Calculated properties

formula  space group  system  method  mean lattice thermal conductivity at 300 K by the Boltzmann equation in r2SCAN, with one element's mass changed [W/(m K)]  lattice thermal conductivity in its best direction at 300 K by the Boltzmann equation in r2SCAN, with one element's mass changed [W/(m K)]  lattice thermal conductivity in its worst direction at 300 K by the Boltzmann equation in r2SCAN, with one element's mass changed [W/(m K)]  ratio of the best direction's lattice thermal conductivity to the worst's at 300 K by the Boltzmann equation in r2SCAN, with one element's mass changed  mean lattice thermal conductivity with one isotope of each element at 300 K by the Boltzmann equation in r2SCAN, with one element's mass changed [W/(m K)]  mean width of the phonons, as a share of their frequency, at 300 K by the Boltzmann equation in r2SCAN, with one element's mass changed [%]
monoclinic BaNb4O8Sr2Te  P21/m, no. 11  temperature: 300, mass of: Ba, mass: 40.1  Boltzmann equation in r2SCAN, with Ba's mass set to 40.1  7.17  10.15  1.74  5.81  7.22  0.88
CaGa10O16  R3m  temperature: 300, mass of: Ga, mass: 27.0  Boltzmann equation in r2SCAN, with Ga's mass set to 27  5.20  6.21  4.70  1.32  5.21  2.50